Simulation summary

We ran r2SCAN meta-GGA on Y4AuO7 (C2/m, #12) and found that its E above hull is 174 meV per atom, its crystal binding energy relative to isolated atoms is 6.42 eV atom⁻¹, its electronic DOS g(EF) is 0.04 per eV per atom, its bare Sommerfeld coefficient is 1.2 mJ/(mol K²), its density is 6.70 g/cm³ and its DFT+SOC formation energy is -3.110 eV atom⁻¹.